DFT results

Calculations on Rb$_{3}$SbSe$_{4}$ (space group No. 121) with PET-OMat-S (machine-learned potential) yield a unit cell volume of 779.8 Å³, a number of formula units Z of 2 and a volume per atom of 48.74 Å³.